Calculated properties

AgCoF3 (space group P-1) by r2SCAN+U and HSE06 → high-frequency dielectric constant 2.57, ε0 − ε∞ 4.13, refractive index 1.60, linear birefringence 0.005, sub-bandgap reflectance 0.054, αel 5.71 Å³ per formula unit
potassium telluride (space group Fm-3m, #225), copper at an interstitial site (Cu_i), in the growth limit that most favours this defect by r2SCAN+rVV10 with HSE06 band edges → E_form at the VBM (q = +3) 1.12 eV, E_form at the VBM (q = +2) 0.29 eV, E_form at the VBM (q = +1) 0.27 eV, E_form at the VBM (q = -1) 4.64 eV
Hg2ZnO3 (space group P63/mmc, #194) by r2SCAN+rVV10 → mass per unit volume 11.45 g/cm^3, signed distance to the hull of all other phases (positive above) 191 meV atom⁻¹, energy of cohesion 2.62 eV per atom, total density of states (TDOS) at EF 0.11 per eV per atom
Ca10(AsO4)6(CO3) (space group P1) by r2SCAN → C–O nearest-neighbor distance 1.27 Å, As–O nearest-neighbor distance 1.68 Å, Ca–O nearest-neighbor distance 2.29 Å
CoSnTa2O8 (space group Immm, #71) by r2SCAN+U, with HSE06's ε∞ → maximum phonon frequency ω_max at Γ (with NAC) 833 cm⁻¹, birefringence in the static limit 6.34
simple cubic barium bismuthate by r2SCAN → elastic constant C11 235 GPa, elastic constant C12 65.8 GPa, elastic constant C44 54.2 GPa
CdZnGe2As4 (space group I-4), -0.8% uniaxial strain along [001] by HSE06 → a-axis length 5.849 Å, lattice parameter c 11.20 Å, mass per unit volume 5.397 g/cm^3, avg. NN distance rNN 2.467 Å, smallest first-neighbour distance of cadmium 2.621 Å, longest Cd bond length in the first coordination shell 2.621 Å
Ba2GeSb4S10 (space group P42/mbc, #135), (101) surface plane, terminated by a half-occupied layer of Ba over a half-occupied layer of S, a half-occupied layer of Ba and SbS by r2SCAN+rVV10 → surface energy γ 0.44 J m⁻²